Simulation summary

Within HSE06, Al on Ge's site in Hf3GeO8 in P-43m is found to have a trap level Et − Ev (+1/-1) of 1.07 eV and a trap depth Ec − Et (+1/-1) of 5.03 eV.

Te on Si's site next to a vacancy of Si in diamond cubic Si in Fd-3m was studied in HSE06, where its trap level Et − Ev (+1/0) equals 0.51 eV, its trap depth Ec − Et (+1/0) equals 0.64 eV, its trap level Et − Ev (0/-1) equals 0.94 eV, its trap depth Ec − Et (0/-1) equals 0.20 eV, its trap level Et − Ev (-1/-2) equals 1.05 eV and its trap depth Ec − Et (-1/-2) equals 0.09 eV.